Calculated properties

Sn₂Sb₂Te₄S (space group P3̄m1)
functional: BSE on r2SCAN
linear dichroism of the S K edge: 0.13 Mb
depth of the S K edge's first peak under the conduction band by the Bethe-Salpeter equation: -1.1 eV

BeHgS₂ (space group I4̄2d)
functional: BSE on r2SCAN
linear dichroism of the S K edge: 0.07 Mb
depth of the S K edge's first peak under the conduction band by the Bethe-Salpeter equation: 0.1 eV